| Formula | Space group | Method | Result |
|---|---|---|---|
| rhombohedral BBrO$_3$Zn$_2$ | R-3c | r²SCAN | V$_{zz}$ at the Br nucleus 37.3 ×10²¹ V/m²; (V$_{xx}$ − V$_{yy}$)/V$_{zz}$ at the Br site 0.00; magnitude of the Br quadrupole coupling constant 279 MHz; highest-frequency Br NQR line 139 MHz |
| monoclinic Bi$_2$DyRb$_3$S$_6$ | C2/m | r2SCAN+rVV10 | V$_{zz}$ at the Bi nucleus -1.07 ×10²¹ V/m²; (V$_{xx}$ − V$_{yy}$)/V$_{zz}$ at the Bi site 0.06; magnitude of the Bi quadrupole coupling constant 10.9 MHz; highest-frequency Bi NQR line 1.81 MHz |
| cubic Ni$_5$PtSe$_8$ | F-43m | r²SCAN | V$_{zz}$ at the Pt nucleus 0.00 ×10²¹ V/m² |
| trigonal AuRh$_3$Zr$_2$ | P-3m1 | r²SCAN | V$_{zz}$ at the Zr nucleus 3.43 ×10²¹ V/m²; (V$_{xx}$ − V$_{yy}$)/V$_{zz}$ at the Zr site 0.00; magnitude of the Zr quadrupole coupling constant 14.6 MHz; highest-frequency Zr NQR line 4.38 MHz |
| trigonal As$_2$BaCaPt$_2$ | P-3m1 | r²SCAN | V$_{zz}$ at the Ba nucleus -9.06 ×10²¹ V/m²; (V$_{xx}$ − V$_{yy}$)/V$_{zz}$ at the Ba site 0.00; magnitude of the Ba quadrupole coupling constant 51.7 MHz; highest-frequency Ba NQR line 25.8 MHz; V$_{zz}$ at the Ca nucleus -0.59 ×10²¹ V/m²; (V$_{xx}$ − V$_{yy}$)/V$_{zz}$ at the Ca site 0.00 |
| hexagonal Ba$_3$N$_3$Os | P6$_3$/m | r²SCAN | V$_{zz}$ at the Ba nucleus 13.4 ×10²¹ V/m²; (V$_{xx}$ − V$_{yy}$)/V$_{zz}$ at the Ba site 0.20; magnitude of the Ba quadrupole coupling constant 76.2 MHz; highest-frequency Ba NQR line 38.4 MHz; V$_{zz}$ at the N nucleus -1.16 ×10²¹ V/m²; (V$_{xx}$ − V$_{yy}$)/V$_{zz}$ at the N site 0.41 |
| YScCo2Ge2 | P-3m1 | r²SCAN | V$_{zz}$ at the Co nucleus 5.69 ×10²¹ V/m²; (V$_{xx}$ − V$_{yy}$)/V$_{zz}$ at the Co site 0.00; magnitude of the Co quadrupole coupling constant 57.8 MHz; highest-frequency Co NQR line 12.4 MHz; V$_{zz}$ at the Ge nucleus 5.35 ×10²¹ V/m²; (V$_{xx}$ − V$_{yy}$)/V$_{zz}$ at the Ge site 0.00 |
| hexagonal Fe$_3$GeSc$_2$ | P6$_3$/mmc | r²SCAN | V$_{zz}$ at the Sc nucleus -1.22 ×10²¹ V/m²; (V$_{xx}$ − V$_{yy}$)/V$_{zz}$ at the Sc site 0.00; magnitude of the Sc quadrupole coupling constant 6.50 MHz; highest-frequency Sc NQR line 1.39 MHz; V$_{zz}$ at the Fe nucleus -6.20 ×10²¹ V/m²; (V$_{xx}$ − V$_{yy}$)/V$_{zz}$ at the Fe site 0.03 |
| K2NaYCl6 | P21/c | r2SCAN+rVV10 | V$_{zz}$ at the K nucleus -0.74 ×10²¹ V/m²; (V$_{xx}$ − V$_{yy}$)/V$_{zz}$ at the K site 0.33; magnitude of the K quadrupole coupling constant 1.08 MHz; highest-frequency K NQR line 0.552 MHz; V$_{zz}$ at the Na nucleus -0.157 ×10²¹ V/m²; (V$_{xx}$ − V$_{yy}$)/V$_{zz}$ at the Na site 0.99 |
| orthorhombic AuInPd$_3$ | Cmcm | r²SCAN | V$_{zz}$ at the In nucleus -7.53 ×10²¹ V/m²; (V$_{xx}$ − V$_{yy}$)/V$_{zz}$ at the In site 0.11; magnitude of the In quadrupole coupling constant 141 MHz; highest-frequency In NQR line 23.4 MHz |
| cubic F$_4$Na$_2$Pb | Fd-3m | r²SCAN | V$_{zz}$ at the Na nucleus -0.54 ×10²¹ V/m²; (V$_{xx}$ − V$_{yy}$)/V$_{zz}$ at the Na site 0.00; magnitude of the Na quadrupole coupling constant 1.35 MHz; highest-frequency Na NQR line 0.674 MHz; (V$_{xx}$ − V$_{yy}$)/V$_{zz}$ at the Pb site 0.00 |
| Ba6Mn5OS15 | C2221 | r²SCAN | V$_{zz}$ at the O nucleus 7.17 ×10²¹ V/m²; (V$_{xx}$ − V$_{yy}$)/V$_{zz}$ at the O site 0.53; magnitude of the O quadrupole coupling constant 4.44 MHz; highest-frequency O NQR line 1.27 MHz |
| monoclinic Au$_4$Cu$_2$Pd$_5$ | C2/m | r²SCAN | V$_{zz}$ at the Cu nucleus -0.62 ×10²¹ V/m²; (V$_{xx}$ − V$_{yy}$)/V$_{zz}$ at the Cu site 0.84; magnitude of the Cu quadrupole coupling constant 3.31 MHz; highest-frequency Cu NQR line 1.84 MHz |
| monoclinic CoIr | C2/m | r²SCAN | V$_{zz}$ at the Co nucleus -1.86 ×10²¹ V/m²; (V$_{xx}$ − V$_{yy}$)/V$_{zz}$ at the Co site 0.25; magnitude of the Co quadrupole coupling constant 18.9 MHz; highest-frequency Co NQR line 4.03 MHz |
| triclinic F$_8$GaZn$_2$ | P-1 | r2SCAN+rVV10 | V$_{zz}$ at the Zn nucleus 4.63 ×10²¹ V/m²; (V$_{xx}$ − V$_{yy}$)/V$_{zz}$ at the Zn site 0.08; magnitude of the Zn quadrupole coupling constant 13.7 MHz; highest-frequency Zn NQR line 4.10 MHz; V$_{zz}$ at the Ga nucleus 4.66 ×10²¹ V/m²; (V$_{xx}$ − V$_{yy}$)/V$_{zz}$ at the Ga site 0.03 |
| NiPdF6 | R-3 | r2SCAN+U | V$_{zz}$ at the Ni nucleus -0.60 ×10²¹ V/m²; (V$_{xx}$ − V$_{yy}$)/V$_{zz}$ at the Ni site 0.00; magnitude of the Ni quadrupole coupling constant 2.35 MHz; highest-frequency Ni NQR line 1.18 MHz; V$_{zz}$ at the F nucleus 22.5 ×10²¹ V/m²; (V$_{xx}$ − V$_{yy}$)/V$_{zz}$ at the F site 0.28 |
| Ba2InSi | Amm2 | r²SCAN | V$_{zz}$ at the In nucleus -5.51 ×10²¹ V/m²; (V$_{xx}$ − V$_{yy}$)/V$_{zz}$ at the In site 0.82; magnitude of the In quadrupole coupling constant 103 MHz; highest-frequency In NQR line 16.2 MHz; V$_{zz}$ at the Si nucleus -1.86 ×10²¹ V/m²; (V$_{xx}$ − V$_{yy}$)/V$_{zz}$ at the Si site 0.89 |
| Ti6CrRh5 | Cmmm | r²SCAN | V$_{zz}$ at the Cr nucleus 0.38 ×10²¹ V/m²; (V$_{xx}$ − V$_{yy}$)/V$_{zz}$ at the Cr site 0.86; magnitude of the Cr quadrupole coupling constant 1.38 MHz; highest-frequency Cr NQR line 0.771 MHz |
| monoclinic GaIrZr$_2$ | P2$_1$/m | r²SCAN | V$_{zz}$ at the Ga nucleus 9.14 ×10²¹ V/m²; (V$_{xx}$ − V$_{yy}$)/V$_{zz}$ at the Ga site 0.30; magnitude of the Ga quadrupole coupling constant 37.8 MHz; highest-frequency Ga NQR line 19.2 MHz |
| triclinic C$_{28}$H$_{22}$Cl$_2$N$_4$O$_8$Re$_2$ | P-1 | r2SCAN+rVV10 | V$_{zz}$ at the Re nucleus 10.2 ×10²¹ V/m²; (V$_{xx}$ − V$_{yy}$)/V$_{zz}$ at the Re site 0.95; magnitude of the Re quadrupole coupling constant 477 MHz; highest-frequency Re NQR line 127 MHz; V$_{zz}$ at the Cl nucleus 13.6 ×10²¹ V/m²; (V$_{xx}$ − V$_{yy}$)/V$_{zz}$ at the Cl site 0.06 |
| triclinic C$_{14}$H$_{18}$Br$_2$N$_2$Pd | P-1 | r2SCAN+rVV10 | V$_{zz}$ at the N nucleus -3.47 ×10²¹ V/m²; (V$_{xx}$ − V$_{yy}$)/V$_{zz}$ at the N site 0.41; magnitude of the N quadrupole coupling constant 1.72 MHz; highest-frequency N NQR line 1.46 MHz; V$_{zz}$ at the Br nucleus 38.8 ×10²¹ V/m²; (V$_{xx}$ − V$_{yy}$)/V$_{zz}$ at the Br site 0.14 |
| monoclinic BaS$_2$Se | C2/c | r2SCAN+rVV10 | V$_{zz}$ at the S nucleus 27.3 ×10²¹ V/m²; (V$_{xx}$ − V$_{yy}$)/V$_{zz}$ at the S site 0.17; magnitude of the S quadrupole coupling constant 45.8 MHz; highest-frequency S NQR line 23.0 MHz |
| Rb3TcH8 | I-42m | r²SCAN | V$_{zz}$ at the Tc nucleus 9.69 ×10²¹ V/m²; (V$_{xx}$ − V$_{yy}$)/V$_{zz}$ at the Tc site 0.00; magnitude of the Tc quadrupole coupling constant 30.2 MHz; highest-frequency Tc NQR line 5.04 MHz |
| monoclinic BaPb$_5$Te$_6$ | C2/m | r2SCAN+rVV10 | V$_{zz}$ at the Ba nucleus -0.73 ×10²¹ V/m²; (V$_{xx}$ − V$_{yy}$)/V$_{zz}$ at the Ba site 0.35; magnitude of the Ba quadrupole coupling constant 4.15 MHz; highest-frequency Ba NQR line 2.12 MHz |
| rhombohedral BiCaGa$_2$O$_6$ | R3 | r²SCAN | V$_{zz}$ at the Ca nucleus 3.13 ×10²¹ V/m²; (V$_{xx}$ − V$_{yy}$)/V$_{zz}$ at the Ca site 0.00; magnitude of the Ca quadrupole coupling constant 3.09 MHz; highest-frequency Ca NQR line 0.662 MHz; V$_{zz}$ at the Bi nucleus -5.45 ×10²¹ V/m²; (V$_{xx}$ − V$_{yy}$)/V$_{zz}$ at the Bi site 0.00 |
| tetragonal CeKO$_4$Ti | P4/nmm | r2SCAN+U | V$_{zz}$ at the K nucleus 1.59 ×10²¹ V/m²; (V$_{xx}$ − V$_{yy}$)/V$_{zz}$ at the K site 0.13; magnitude of the K quadrupole coupling constant 2.32 MHz; highest-frequency K NQR line 1.16 MHz; V$_{zz}$ at the Ti nucleus 1.11 ×10²¹ V/m²; (V$_{xx}$ − V$_{yy}$)/V$_{zz}$ at the Ti site 0.12 |
| K4BrCl3 | Cmmm | r2SCAN+rVV10 | V$_{zz}$ at the Br nucleus -0.63 ×10²¹ V/m²; (V$_{xx}$ − V$_{yy}$)/V$_{zz}$ at the Br site 0.96; magnitude of the Br quadrupole coupling constant 4.72 MHz; highest-frequency Br NQR line 2.70 MHz |
| orthorhombic AlAuSe$_2$ | Ibam | r2SCAN+rVV10 | V$_{zz}$ at the Al nucleus 0.93 ×10²¹ V/m²; (V$_{xx}$ − V$_{yy}$)/V$_{zz}$ at the Al site 0.78; magnitude of the Al quadrupole coupling constant 3.29 MHz; highest-frequency Al NQR line 0.903 MHz; V$_{zz}$ at the Se nucleus 8.31 ×10²¹ V/m²; (V$_{xx}$ − V$_{yy}$)/V$_{zz}$ at the Se site 0.50 |
| hexagonal Co$_3$Ga$_2$Nd | P6/mmm | r²SCAN | V$_{zz}$ at the Ga nucleus -9.42 ×10²¹ V/m²; (V$_{xx}$ − V$_{yy}$)/V$_{zz}$ at the Ga site 0.76; magnitude of the Ga quadrupole coupling constant 38.9 MHz; highest-frequency Ga NQR line 21.3 MHz |
| rhombohedral BiNiSn | R-3m | r2SCAN+rVV10 | V$_{zz}$ at the Ni nucleus 0.64 ×10²¹ V/m²; (V$_{xx}$ − V$_{yy}$)/V$_{zz}$ at the Ni site 0.00; magnitude of the Ni quadrupole coupling constant 2.52 MHz; highest-frequency Ni NQR line 1.26 MHz; V$_{zz}$ at the Sn nucleus 7.40 ×10²¹ V/m²; (V$_{xx}$ − V$_{yy}$)/V$_{zz}$ at the Sn site 0.00 |
| cubic Ba$_2$IrPtZn$_6$ | Fm-3m | r²SCAN | V$_{zz}$ at the Ba nucleus 0.00 ×10²¹ V/m²; V$_{zz}$ at the Ir nucleus 0.00 ×10²¹ V/m²; V$_{zz}$ at the Pt nucleus 0.00 ×10²¹ V/m²; V$_{zz}$ at the Zn nucleus -14.9 ×10²¹ V/m²; (V$_{xx}$ − V$_{yy}$)/V$_{zz}$ at the Zn site 0.00; magnitude of the Zn quadrupole coupling constant 43.9 MHz |
| hexagonal Al$_3$PdSn$_2$Y$_3$ | P-62m | r²SCAN | V$_{zz}$ at the Y nucleus -1.15 ×10²¹ V/m²; (V$_{xx}$ − V$_{yy}$)/V$_{zz}$ at the Y site 0.79; V$_{zz}$ at the Pd nucleus -1.22 ×10²¹ V/m²; (V$_{xx}$ − V$_{yy}$)/V$_{zz}$ at the Pd site 0.00; magnitude of the Pd quadrupole coupling constant 19.5 MHz; highest-frequency Pd NQR line 5.84 MHz |